Y<sub>6</sub>As<sub>2</sub>PTe<sub>3</sub> (#12); r2SCAN+rVV10; P 3p-band center vs. E<sub>F</sub> (occupied states): -3.45 eV; number of 5s electrons per tellurium atom in filled states: 1.6; Te 5s-band center vs. E<sub>F</sub> (occupied states): -12.40 eV; number of 5p electrons per tellurium atom in filled states: 4.6; Te 5p-band center vs. E<sub>F</sub> (occupied states): -4.02 eV
RbCuPuTeSe2 (P21/m); r2SCAN+rVV10; Pu 5f-band center vs. E<sub>F</sub> (occupied states): -1.41 eV; number of 5s electrons per tellurium atom in filled states: 1.8; Te 5s-band center vs. E<sub>F</sub> (occupied states): -10.90 eV; number of 5p electrons per tellurium atom in filled states: 4.6; Te 5p-band center vs. E<sub>F</sub> (occupied states): -2.35 eV; number of 4p electrons per selenium atom in filled states: 4.6
KCuPuTeS<sub>2</sub> (#11); r2SCAN+rVV10; Pu 5f-band center vs. E<sub>F</sub> (occupied states): -1.48 eV; number of 5s electrons per tellurium atom in filled states: 1.8; Te 5s-band center vs. E<sub>F</sub> (occupied states): -10.96 eV; number of 5p electrons per tellurium atom in filled states: 4.6; Te 5p-band center vs. E<sub>F</sub> (occupied states): -2.38 eV; number of 3p electrons per sulfur atom in filled states: 4.6